| Crystal | Symmetry | Theory | Remark | Result |
|---|---|---|---|---|
| KCu2As4 | I4/mmm | DFT (r2SCAN) | - | net moment per formula unit 0.00 μB |
| Li3Ca3Cu2P2 | R3m, rhombohedral | DFT (r2SCAN) | - | magnetic moment 0.00 μB/formula unit |
| YV31C31H | C2/m | DFT (r2SCAN) | - | magnetic moment 0.00 μB per formula unit |
| CoRu2Cu | P4/mmm, tetragonal | BLYP+SOC | doubtful; another spin order may be lower | total magnetic moment 0.64 μB per formula unit |
| Ta4NiGa | I422, tetragonal | DFT (r2SCAN) | - | net moment per formula unit 0.00 μB |
| KTlRuF6 | I-4m2 | DFT (r2SCAN) | - | net magnetisation 0.00 μB per formula unit |
| NpSe3 | P21/m, monoclinic | PBEsol+D4 | other calculations of this phase find no net moment | total magnetic moment 3.0 μB/formula unit |
| MnGe2 | I4/mcm, tetragonal | r²SCAN+rVV10 | other calculations of this phase find no net moment | net magnetisation 2.08 μB per formula unit |